Computed values

When SiAs (space group R3m) is calculated with diffusion Monte Carlo on cohesion (with LDA's fixed nodes), the diffusion Monte Carlo cohesive energy is 3.84 eV atom⁻¹.